## VW (space group Fd-3m)
RPA@r2SCAN results
ΔE (vs. Cmmm phase): -11.27 meV per atom